formula & space group & case & method & remark & result \\
\hline
orthorhombic HoNiC$_{2}$ & Amm2 & - & DFT (r2SCAN) & - & average net Bader charge per Ho atom 1.80 e; average net Bader charge per Ni atom 0.11 e; average net Bader charge per C atom -0.96 e \\
K3LiZr3S8 & R-3m & - & hybrid DFT (HSE06) & - & calculated band gap E$_{g}$ 1.79 eV \\
monoclinic HfCuZn$_{11}$ & C2/m & - & DFT (r2SCAN) & - & unscreened Drude ħω_p 5.34 eV; minimum unscreened ħω_p over polarizations 4.57 eV; energy of the lowest plasmon mode 12.95 eV; fraction of incident sunlight absorbed by an opaque specimen 36 %; visible transmittance T$_{vis}$ at a film thickness of 10 nm 18 %; hyperbolic spectral bandwidth Δ(ħω) 0.00 eV \\
KV(SO4)2 & R-3 & - & r2SCAN+U and HSE06 & - & static dielectric constant ε$_{0}$ 7.2 \\
monoclinic Tl$_{2}$AgHgCl$_{6}$ & C2/m & - & r2SCAN+rVV10 & - & average Bader volume of Tl 31.9 Å3; average Bader volume of Ag 16.7 Å3; average Bader volume of Hg 21.1 Å3; average Bader volume of Cl 28.8 Å3 \\
hexagonal MnNi$_{5}$ & P-62m & -2.25% biaxial strain in the (0001) plane, other dimensions held & HSE12s & - & calculated band gap E$_{g}$ 0.00 eV \\
P-421m BaSe3(100) on P63mc CuI(0001)A & - & - & r2SCAN+rVV10 with HSE06 band edges & - & valence-band edge of the film above that of the substrate -0.889 eV; conduction-band edge of the film above that of the substrate -1.63 eV \\
tetragonal La$_{2}$Mn$_{3}$ZnGe$_{4}$ & P-4m2 & - & DFT (r2SCAN) & - & shear modulus G 55.1 GPa; elastic modulus 134 GPa; Poisson's ratio σ 0.22; mass density 6.73 g/cm3; K 79.4 GPa; A$_{U}$ 0.13 \\
cubic PtIn$_{6}$Si$_{2}$O$_{9}$ & Fm-3m & - & r2SCAN shifted to the HSE06 gap & - & refractive index extrapolated to infinite wavelength 2.40; high-frequency dielectric constant ε$_{∞}$ 5.75; RI at 589 nm 2.58; direct absorption onset at α = 1 μm⁻¹ 2.76 eV; calculated absorption onset energy minus bandgap 0.06 eV; direct absorption onset at α = 10 μm⁻¹ 3.24 eV \\
tetragonal Ni$_{3}$Rh$_{4}$Si & I4/mmm & - & hybrid DFT (HSE06) & - & calculated band gap E$_{g}$ 0.00 eV \\
trigonal W$_{2}$Mo$_{2}$SSe$_{7}$ & P3m1 & +1% biaxial strain in the (0001) plane & r2SCAN+rVV10 & - & unit cell dimension a 3.323 Å; c-axis lattice parameter 25.97 Å; mass density 7.652 g/cm3; ⟨d$_{NN}$⟩ 2.520 Å; smallest first-neighbour distance of sulfur 2.433 Å; largest S–ligand distance in the first coordination shell 2.433 Å \\
ZnSe & - & Al migration by the interstitial mechanism, zinc-blende, charge +1 & RPA+ on HSE06's orbitals & this method missed its lab check & three-dimensional diffusion barrier 0.81 eV \\
monoclinic CaSn$_{3}$S$_{4}$ & Pm & - & r2SCAN and r2SCAN+rVV10 & - & static dielectric constant ε$_{0}$ 42.6 \\
cubic YbB$_{6}$ & Pm-3m & - & HSE06, corrected for spin-orbit coupling & - & ΔH$_{f}$ -0.43 eV per atom \\
orthorhombic Y$_{3}$MgAgAu$_{2}$In$_{2}$ & Amm2 & - & DFT (r2SCAN) & - & average Bader volume of Y 16.5 Å3; average Bader volume of Mg 7.6 Å3; average Bader volume of Ag 29.1 Å3; average Bader volume of Au 33.7 Å3; average Bader volume of In 25.8 Å3 \\
ZrCuSiAs-type LaZnAsO & P4/nmm & electrons & r2SCAN+SOC & The undoped crystal's own electrons and holes change the coefficient by 10 μV/K or more up to 10¹⁸ per cm³ at 900 K, and the second set's often at heavier doping and lower temperature too. Those values hang on the gap, and on giving electrons and holes the same relaxation time. r2SCAN usually makes a gap too narrow. HSE06 gives these bands a gap of 1.21 eV & thermoelectric power (TEP) at room temperature with doping of 1e+18 per cubic centimetre -352 μV/K; thermoelectric power (TEP) at room temperature with doping of 1e+19 per cubic centimetre -168 μV/K; thermoelectric power (TEP) at room temperature with doping of 1e+20 per cubic centimetre -52 μV/K \\